PBEsol gives NbIr3 (Pm-3m, #221) (with the lattice vectors of HfIr3) an electronic DOS in a window of about ±0.2 eV centered on the Fermi energy of 0.411 states/eV per atom and an average band velocity magnitude at E_F of 5.890 10⁵ m/s.

PBEsol gives Nb2CP (P6_3/mmc, #194) an electronic DOS in a window of about ±0.2 eV centered on the Fermi energy of 0.320 states/eV per atom.

PBE gives L12 ZrAl3 (Pm-3m) an electronic DOS in a window of about ±0.2 eV centered on the Fermi energy of 0.447 states/eV per atom and an average band velocity magnitude at E_F of 7.174 10⁵ m/s.

PBE predicts that Ti4O5 (I4/m, #87) has an electronic DOS in a window of about ±0.2 eV centered on the Fermi energy of 0.448 states/eV per atom.